SnIn2ZnP4 [I-42m], point defect Al_Zn by hybrid DFT (HSE06) -> E(+1/0) - E_VBM 1.46 eV, E_CBM - E(+1/0) 0.00 eV
HgCdTe2 [Pmn21], Cd vacancy by r2SCAN+rVV10 with HSE06 band edges -> E(0/−2) - E_VBM 0.29 eV, E_CBM - E(0/−2) 0.42 eV
GaAl3Sb4 [P-43m], Mg on Ga's site by hybrid DFT (HSE06) -> E(0/−1) - E_VBM 0.04 eV, E_CBM - E(0/−1) 1.08 eV
BaLa2PtO5 [P4/mbm], interstitial H by hybrid DFT (HSE06) -> E(+1/−1) - E_VBM 2.58 eV, E_CBM - E(+1/−1) 1.09 eV